{"compound": "La3YO6(21-34) surface", "space_group": "R-3", "system": "outermost layer LaO, subsurface LaO and La2Y2O8, from the bulk band edges", "method": "HSE06 hybrid DFT", "valence band maximum below the vacuum level [eV]": 5.39}